compound, symmetry, functional, result
SrBi2F8, C2/m, r2SCAN, abs(CQ) for Bi 97.0 MHz; highest NQR transition frequency for Bi 15.8 MHz
PdCuZn6, C2/m, r2SCAN, abs(CQ) for Cu 7.89 MHz; highest NQR transition frequency for Cu 4.28 MHz
Ga4Au3Ca2Sb, P-4m2, r2SCAN, abs(CQ) for Sb 262 MHz; highest NQR transition frequency for Sb 78.7 MHz
Ga3Pd4NiSr2, P-4m2, r2SCAN, abs(CQ) for Ni 2.97 MHz; highest NQR transition frequency for Ni 1.49 MHz
Ti4Ta2Nb2Mo, P-1, r2SCAN, abs(CQ) for Nb 23.5 MHz; highest NQR transition frequency for Nb 3.89 MHz; principal EFG component Vzz at the Mo site -4.89 ×10²¹ V/m²; Mo quadrupolar asymmetry parameter ηQ 0.75; abs(CQ) for Mo 2.60 MHz; highest NQR transition frequency for Mo 0.718 MHz
Ga6InZn2, C2/m, r2SCAN, abs(CQ) for In 147 MHz; highest NQR transition frequency for In 24.2 MHz
SnCrInCl6, P312, r2SCAN+U+rVV10, abs(CQ) for Cr 0.404 MHz; highest NQR transition frequency for Cr 0.202 MHz; principal EFG component Vzz at the Sn site 3.88 ×10²¹ V/m²; Sn quadrupolar asymmetry parameter ηQ 0.02; principal EFG component Vzz at the Cl site -9.92 ×10²¹ V/m²; Cl quadrupolar asymmetry parameter ηQ 0.99
copper(II) hexafluorozirconate, P-1, r2SCAN, abs(CQ) for Zr 35.0 MHz; highest NQR transition frequency for Zr 10.5 MHz